Computed values

compound & space group & case & functional & result \\
\hline
Ti2Ag & I4/mmm & - & DFT (r2SCAN) & energy above hull 0.0 meV/atom; cohesive energy 4.12 eV/atom; states at Fermi level 0.54 per eV per atom; unenhanced Sommerfeld coefficient 3.81 mJ/(mol K²); density 6.60 g/cm³ \\
Hf$_2$Co$_3$Ir & R-3m, #166 & - & DFT (r2SCAN) & energy above hull 36 meV/atom; cohesive energy 6.15 eV/atom; states at Fermi level 0.58 per eV per atom; unenhanced Sommerfeld coefficient 8.22 mJ/(mol K²); density 13.77 g/cm³; formation energy with spin-orbit coupling -0.484 eV/atom \\
Sc$_2$O & P-3m1, #164 & - & DFT (r2SCAN) & energy above hull 30 meV/atom; cohesive energy 5.75 eV/atom; states at Fermi level 0.41 per eV per atom; unenhanced Sommerfeld coefficient 2.88 mJ/(mol K²); density 3.81 g/cm³ \\
Ru$_2$Ir & P6$_3$/mmc, #194 & - & PBEsol+DMFT & electronic heat capacity coefficient γ 6.516 mJ/(mol K²) \\
Ti$_3$SnB & P6$_3$/mmc, #194 & - & DFT (r2SCAN) & energy above hull 39 meV/atom; cohesive energy 5.25 eV/atom; states at Fermi level 0.43 per eV per atom; unenhanced Sommerfeld coefficient 5.10 mJ/(mol K²); density 5.83 g/cm³; formation energy with spin-orbit coupling -0.551 eV/atom \\
La2NiAg & P21/m & - & DFT (r2SCAN) & energy above hull 4 meV/atom; cohesive energy 4.11 eV/atom; states at Fermi level 0.85 per eV per atom; unenhanced Sommerfeld coefficient 7.96 mJ/(mol K²); density 7.12 g/cm³ \\
VPd$_{14}$Ag & P4/mmm, #123 & - & DFT (r2SCAN) & energy above hull 20 meV/atom; cohesive energy 4.15 eV/atom; states at Fermi level 1.16 per eV per atom; unenhanced Sommerfeld coefficient 43.7 mJ/(mol K²); density 11.45 g/cm³ \\
Co$_2$C & Pnnm, #58 & - & PBEsol+DMFT & electronic heat capacity coefficient γ 9.624 mJ/(mol K²) \\
Nb$_4$InB$_2$P & P-6m2, #187 & - & DFT (r2SCAN) & energy above hull 66 meV/atom; cohesive energy 6.20 eV/atom; states at Fermi level 0.23 per eV per atom; unenhanced Sommerfeld coefficient 4.40 mJ/(mol K²); density 7.27 g/cm³ \\
MnPd$_6$Zn$_5$ & Cmmm, #65 & - & DFT (r2SCAN) & energy above hull 7 meV/atom; cohesive energy 3.51 eV/atom; states at Fermi level 0.20 per eV per atom; unenhanced Sommerfeld coefficient 5.6 mJ/(mol K²); density 10.02 g/cm³ \\
W$_2$CrSi$_2$C$_5$ & P3m1, #156 & fixed W$_2$HfSi$_2$C$_5$ cell & PBEsol+DMFT & electronic heat capacity coefficient γ 27.86 mJ/(mol K²) \\
TiVCP & P-6m2, #187 & - & DFT (r2SCAN) & energy above hull 0.0 meV/atom; cohesive energy 6.06 eV/atom; states at Fermi level 0.33 per eV per atom; unenhanced Sommerfeld coefficient 3.08 mJ/(mol K²); density 5.01 g/cm³ \\
Ga$_2$NAs & R3m, #160 & - & PET-OMAD-S (machine-learned potential) & entropy at 298.15 K 106.84 J/(mol K) \\
Ti2Ni2IrCuAl2 & P-4m2 & - & DFT (r2SCAN) & energy above hull 27 meV/atom; cohesive energy 5.27 eV/atom; states at Fermi level 0.59 per eV per atom; unenhanced Sommerfeld coefficient 11.20 mJ/(mol K²); density 8.20 g/cm³; formation energy with spin-orbit coupling -0.653 eV/atom \\
2H-VTe$_2$ & P6$_3$/mmc, #194 & - & r²SCAN+rVV10 & energy above hull 139 meV/atom; cohesive energy 3.72 eV/atom; states at Fermi level 0.36 per eV per atom; unenhanced Sommerfeld coefficient 2.55 mJ/(mol K²); density 6.60 g/cm³; formation energy with spin-orbit coupling -0.403 eV/atom \\
Mg$_3$HfZr$_{12}$ & P4/mmm, #123 & - & DFT (r2SCAN) & energy above hull 57 meV/atom; cohesive energy 4.94 eV/atom; states at Fermi level 1.06 per eV per atom; unenhanced Sommerfeld coefficient 39.8 mJ/(mol K²); density 6.16 g/cm³; formation energy with spin-orbit coupling 0.042 eV/atom \\